Computed values

monoclinic F8FePd2 in C2/m | r²SCAN+U | cell volume 281.6 Å³ | number of atoms in the cell 22
monoclinic Ge4Si3Sn in Cm | PBE | cell volume 757.3 Å³ | number of formula units Z 4